Simulation summary

Crystal; Space group; Theory; Result
Ca2GaN; Cmcm; DFT (r2SCAN); "real part of the dielectric constant at a wavelength of 633 nm 5.6; ε2 at 633 nm 13"
Tl₂InPaF₈; I4̄m2; DFT (r2SCAN); VB1–VB2 splitting 1.13 eV
MnFeGa2Rh4O12; Pmm2; r2SCAN+U; "elastic shear modulus 90 GPa; modulus of elasticity 237 GPa"
Sr₆TeSe₅; C2/m; r2SCAN+rVV10; atomic volume 31.5 Å³ per atom